DFT results

When Sc3MnPb2 (P-3m1) is calculated with PBEsol (remark: doubtful: the cell and its end members may not have kept one structure), the mixing enthalpy with respect to P63/mmc Sc2Pb and P63/mmc Mn2Pb is -42.88 meV per atom.